RbAl2F7 (P2/c) by r2SCAN => mean atomic volume 12.6 Å³ per atom
ordered Ga0.5Al0.5P (P3m1) by PBEsol => lowest optical-branch frequency at the BZ center (negative for an imaginary mode) 85.69 cm⁻¹, average lattice thermal conductivity at 300 K 49.08 W/(m K), phonon thermal conductivity perpendicular to the c-axis at 300 K 52.81 W/(m K), κL,c(300 K) 41.61 W/(m K), direction-averaged lattice contribution to the thermal conductivity at 300 K with every element isotopically pure 50.17 W/(m K)
NbTiCN (P3m1) by PBEsol => lowest optical-branch frequency at the BZ center (negative for an imaginary mode) 160.8 cm⁻¹, ρab (phonon-limited, 300 K) 60.40 μΩ cm, phonon-limited electrical resistivity ρc at 300 K 106.6 μΩ cm, total EPC strength λ 0.932, mean free path le of conduction electrons at 300 K 1.664 nm
CrB-type VB (Cmcm) by PET-OMAD-S (machine-learned potential) => lowest optical-branch frequency at the BZ center (negative for an imaginary mode) 285.1 cm⁻¹